Simulation summary

r2SCAN predicts that the magnesium neptunium oxide Mg$_{3}$NpO$_{6}$ (R$\bar{3}$) has an E_above_hull of 43 meV per atom, a cohesion energy of 5.62 eV atom⁻¹, a calculated density of 5.67 g/cc and a ΔE$_{f}$ with SOC of -2.999 eV atom⁻¹. r2SCAN gives Y5Ag2Si2 (Cmce) a bare Drude plasma energy of 2.33 eV, a smallest eigenvalue of the unscreened plasma frequency tensor of 1.51 eV, a first (lowest) plasmon energy of 13.38 eV, a quasi-static Q$_{LSPR}$ (−ε$_{1}$/ε$_{2}$) at 633 nm of 0.05, a total solar absorptance of an opaque surface of 47 % and a T$_{vis}$ of a 10 nm film of 35 %.